DFT results

Tl5AuO2Se (P4/mmm); SCAN+rVV10; calculated band gap E_g 0.00 eV
Ta2VW3 (P4/mmm); r2SCAN meta-GGA; shear modulus 63.8 GPa; E-modulus 177 GPa; Poisson coefficient 0.38; density ρ 16.6 g/cm3; bulk modulus (K) 256 GPa; Ranganathan–Ostoja-Starzewski anisotropy index 0.31
AgCNTe (Cm); DD-r2SCANH; calculated band gap E_g 3.59 eV
Rb2KYCl6 (P21/c); r2SCAN+rVV10; occupied Cl 3p band center relative to the valence band maximum -0.75 eV
MgHfZn (P4/nmm); r2SCAN meta-GGA; atomic volume 19.1 Å³/atom
Cd3N (P-6m2); MACE-MPA-0 (machine-learned potential); atomic volume 18.7 Å³/atom
Sc2(TeO3)3 (P63/m), at T = 600 K; r2SCAN meta-GGA; wavenumber below which vibrational modes carry 50% of the heat current 31 cm⁻¹; wavenumber below which vibrational modes carry 90% of the heat current 153 cm⁻¹
CV2 (P-3m1); GFN1-xTB (tight binding) (remark: without LO-TO splitting); highest-frequency Γ mode without LO–TO splitting 424 cm⁻¹
orthorhombic CeVO3; r2SCAN+U; bulk modulus 181 GPa
Na2Fe2NpO6 (Cm); r2SCAN+U; hole effective mass along the b axis 28 mₑ
NiF3 (C2/m); r2SCAN+U+rVV10; maximum local spin magnetic moment μ_spin within a sphere 0.94 μB
GeO2 (P42/mnm), Mo migration by the interstitial mechanism, rutile, charge +5, unpaired electrons: 1; HSE06 hybrid DFT (remark: r2SCAN's barrier changed by +0.49 eV from the smaller supercell to the larger, so it may not be converged in the cell's size); E_m along [0 1 0] 2.52 eV
PbCO3 (Pmmn), using the BaCO3 cell parameters; r2SCAN meta-GGA (remark: doubtful); effective mass of electrons 1.03 mₑ
Ti2TaSi2 (P4/mbm); r2SCAN meta-GGA; formation energy -0.79 eV atom⁻¹
C4H10ClF2N (P21/c); r2SCAN+rVV10; density-of-states mass of conduction electrons 1.0 mₑ; conduction band effective density of states N_c at 300 K 2.6e+19 per cm³; CB1–CB2 separation 0.27 eV; m_h* 19 mₑ; hole DOS mass m_dh 21 mₑ; effective DOS N_v (T = 300 K) 2.5e+21 per cm³
NbMn8Fe3 (P3m1); N12; formation energy 0.01 eV atom⁻¹
Rb2LiIrI4Br2 (C2/m); DFT-LDA (remark: doubtful: it includes the strain energy of another functional's geometry); formation energy -1.25 eV atom⁻¹
CaLa2CoO6 (P-1); r2SCAN+U; density-of-states mass of conduction electrons 8.6 mₑ; conduction band effective density of states N_c at 300 K 6.4e+20 per cm³; splitting between the lowest CB and the next like-spin CB 0.89 eV; spin splitting between the conduction band edges 0.19 eV; m_h* 3.2 mₑ; hole DOS mass m_dh 4.0 mₑ
EuCu(SeO3)2 (C2/c); r2SCAN+U; Eu local moment 6.40 μB; Cu local moment -0.39 μB
rock-salt BaS (Fm-3m), +1.6% biaxial strain in the (111) plane; DFT (PBEsol); calculated E_g (direct) 2.136 eV [experiment: unstrained BaS (NaCl structure, Fm-3m): smallest direct gap = 3.94 eV (2 K, at X)]
Ti3Ru (Fm-3m), at 7.5 GPa; DFT (PBEsol); atomic volume 14.4 Å³/atom
Si20.7Al8.1Zr8.1O49.1N13.9 glass; r2SCAN+rVV10 (remark: a learned potential made the glass); density ρ 3.39 g/cm3
Cu3AsTe4 (P-43m), pressure: 0.5 GPa; DFT (PBEsol); minimum optical phonon frequency ω_min at the Γ point (imaginary modes negative) 42.57 cm⁻¹
ZnSnGePAs (P1), biaxial ε_∥ = -1%, (001) plane; HSE06 hybrid DFT; calculated E_g (direct) 0.673 eV
ZnGaAlSe4 (I-4); HSE06 hybrid DFT; calculated E_g (direct) 2.52 eV; calculated band-gap energy (incl. SOC) 2.39 eV; calculated min. direct gap (incl. SOC) 2.39 eV
Hf3NiIr2Zn2Al (Amm2); r2SCAN meta-GGA; density of states at the Fermi level with spin-orbit coupling 0.53 per eV per atom; cohesive energy including spin-orbit coupling 5.40 eV atom⁻¹
SnBi4S7 (P-3m1), +2.4% uniaxial strain along [11-20]; PBE0; calculated band gap E_g 1.54 eV
Mg2Sb (P4/nmm); r2SCAN meta-GGA; ⟨q_Bader⟩(Mg) 1.40 e; ⟨q_Bader⟩(Sb) -2.81 e
ZnBeSi2N4 (I-4), aluminum at the zinc position (Al_Zn); r2SCAN with HSE06 band edges; (0/1+) charge transition level above the VBM 4.71 eV; (0/1+) charge transition level below the CBM 0.07 eV
Cu2WO4 (P-1); r2SCAN meta-GGA; ⟨q_Bader⟩(Cu) 0.73 e; ⟨q_Bader⟩(W) 3.02 e; ⟨q_Bader⟩(O) -1.12 e
HfZr2Se6 (P-3m1), at T = 600 K; r2SCAN+rVV10; median group velocity v_g of the heat carriers in the direction of maximum thermal conductivity 2.1 km/s; median τ of heat-carrying phonons along the κ_max direction 7.4 ps
GaAl2BAs4 (Pmm2); PET-OMat-S (machine-learned potential); atomic volume 21.0 Å³/atom